Calculations on PrPtAl [Pnma] with r2SCAN yield an rms displacement of Al along the a axis at 298 K of 0.096 Å, an rms displacement of Al along the b axis at 298 K of 0.095 Å and an Al c-axis RMS displacement at 298 K of 0.093 Å. Calculations on AsCaMgPSr [Cmc2$_1$, #36] with r2SCAN+rVV10 yield an rms displacement of Sr along the a axis at 298 K of 0.099 Å, an rms displacement of Sr along the b axis at 298 K of 0.093 Å, a Sr c-axis RMS displacement at 298 K of 0.128 Å, an rms displacement of Ca along the a axis at 298 K of 0.095 Å, an rms displacement of Ca along the b axis at 298 K of 0.106 Å and a Ca c-axis RMS displacement at 298 K of 0.086 Å. With r2SCAN, we obtain for C14 Laves phase BaMg$_2$ a Ba c-axis RMS displacement at 298 K of 0.139 Å, a r.m.s. amplitude of thermal vibration of Ba transverse to the c-axis at T = 298 K of 0.136 Å, a Mg c-axis RMS displacement at 298 K of 0.130 Å and a r.m.s. amplitude of thermal vibration of Mg transverse to the c-axis at T = 298 K of 0.145 Å. With r2SCAN+U, we obtain for triple perovskite Ba$_3$Nb$_2$NiO$_9$ an O c-axis RMS displacement at 298 K of 0.082 Å and a r.m.s. amplitude of thermal vibration of O transverse to the c-axis at T = 298 K of 0.082 Å.